Hf4BN3 (Pm-3m), (100) surface / RPBE / ΔE_N (RPBE): -0.59 eV
tetragonal La5RuS4 (lanthanum ruthenium sulfide) (I4/m), (001) surface plane / RPBE / ΔE_N (RPBE): -1.13 eV
tetragonal Mo5GeB2 (I4/mcm), (001) surface plane / RPBE / ΔE_N (RPBE): -1.58 eV
La4P3Se (Cmmm), (010) surface / RPBE / ΔE_N (RPBE): 0.32 eV